DFT results

Crystal	Space group	Method	Rms displacement at 298 K (Ba, c) [Å]	Rms displacement at 298 K (Ba, perpendicular to c) [Å]	Rms displacement at 298 K (In, c) [Å]	Rms displacement at 298 K (In, perpendicular to c) [Å]	Rms displacement at 298 K (Ge, c) [Å]	Rms displacement at 298 K (Ge, perpendicular to c) [Å]
BaInGeF	P4/nmm	r²SCAN+rVV10	0.127	0.110	0.142	0.098	0.123	0.122